Calculated properties

With PBEsol+D3, we obtain for ordered Sb2Se1.5S1.5 in No. 8 a volume of the conventional unit cell of 492.1 Å³ and a number of atoms in the cell of 20.